According to r2SCAN, Sc7Au2S2 [Imm2] has an atomic volume of 20.2 Å^3/atom.
At the phonons alone in PBEsol, with the spins held in order, at 300 K level, FeV [Fd-3m, cubic] shows a phonon contribution to the electrical resistivity at 300 K of 16.89 μΩ-cm and a phonon-limited electron mean free path at 300 K of 8.4 nm.
At the vdW-DF2 level, Pd2PtSn [P4/mmm, tetragonal] shows a DOS near EF (about ±0.2 eV) of 0.279 states/eV per atom and a Fermi velocity averaged over the Fermi surface of 2.430 10⁵ m/s.
At the r²SCAN+rVV10 level, Ag3Bi3MnSe8 [R-3m, rhombohedral] shows an elastic modulus c11 of 92.4 GPa, an elastic modulus c12 of 42.4 GPa, an elastic modulus c13 of 42.5 GPa, an elastic modulus c33 of 70.5 GPa, an elastic modulus c44 of 18.6 GPa and an elastic modulus c14 of -4.3 GPa.